First-principles data

ZrRuP$_{2}$ [Pnma, No. 62]
functional: r²SCAN+rVV10
formation energy: -0.9 eV/atom

GaTi4Se8 [R-3m]
functional: r²SCAN
formation energy: -1.2 eV/atom

BaNi$_{6}$Ga$_{12}$ [R$\bar{3}$m, No. 166]
functional: r²SCAN
formation energy: -0.4 eV/atom

TiZr$_{5}$N$_{6}$ [P4/mmm, No. 123]
functional: HSE
formation energy: -1.8 eV/atom

Ga$_{4}$NP$_{2}$As [P3m1, No. 156]
functional: mBEEF
remark: doubtful: it includes the strain energy of another functional's geometry
formation energy: -0.3 eV/atom

CeAsS [Pnma, No. 62]
functional: r²SCAN
formation energy: -1.8 eV/atom

AgZn$_{3}$ScSe$_{5}$ [Pmn2$_{1}$, No. 31]
functional: r²SCAN+rVV10
formation energy: -1.0 eV/atom

Ta$_{2}$CSeS [P3m1, No. 156]
functional: r²SCAN+rVV10
formation energy: -1.0 eV/atom

Zr$_{2}$IrSn [P$\bar{1}$, No. 2]
functional: r²SCAN
formation energy: -0.8 eV/atom

CuNi$_{2}$Te$_{4}$ [Fd$\bar{3}$m, No. 227]
functional: r²SCAN
formation energy: -0.2 eV/atom

Cu2Sb-type manganese aluminum germanide [P4/nmm, No. 129]
functional: r²SCAN
formation energy: -0.2 eV/atom

Ni$_{8}$SiP$_{2}$ [Immm, No. 71]
functional: r²SCAN
formation energy: -0.4 eV/atom

MoIr$_{2}$ [Immm, No. 71]
functional: r²SCAN
formation energy: -0.2 eV/atom

Ba2ScHfS6 [Fm-3m]
functional: r²SCAN+rVV10
formation energy: -2.1 eV/atom

LaOI (lanthanum oxyiodide) [P4/nmm, No. 129]
functional: r²SCAN
formation energy: -3.1 eV/atom

Sr2Fe5Pt12 [R-3m]
functional: r²SCAN
formation energy: -0.4 eV/atom